Computed values

Task: estimate the PET-MAD-S 1.6 (machine-learned potential) result for ScAgGa (space group P-6m2) (+1.5% uniaxial strain along [1-100]).
Answer: lowest optical phonon at the zone centre (negative if imaginary) 76.15 cm⁻¹

Task: estimate the r2SCAN+rVV10 result for CsTi3Sb4Te (space group P6/mmm).
Answer: mean surface energy of the equilibrium shape 0.49 J/m², share of the equilibrium shape on its main form of face 54 %, flatness of the equilibrium shape 2.37, elongation of the equilibrium shape 1, sphericity of the equilibrium shape 0.82 and formation energy of a 5 nm particle -0.448 eV per atom